First-principles data

barium nickel silicide (BaNi3Si2) (space group P63/mmc) by r2SCAN (remark: metallic, and in good metals electrons carry most of the heat) → K/G 2.54, longitudinal sound velocity 4.97 km/s, transverse elastic wave velocity vt 2.52 km/s, average elastic wave velocity vm 2.83 km/s, θD 329 K, κ_min 0.85 W/(m·K)
Pm-3m RbCaF3 (100)/P63/m LaBr3 (11-20) heterointerface by r²SCAN+rVV10 with HSE06 band edges → valence band offset ΔEv (positive if lower in LaBr3) -0.485 eV, conduction band offset ΔEc (positive if lower in LaBr3) 3.83 eV